Simulation summary

Ni₂Pd₄AgBi [P4/mmm] by HSE06 (remark: another spin order may be lower) => magnetic moment 1.98 μB per formula unit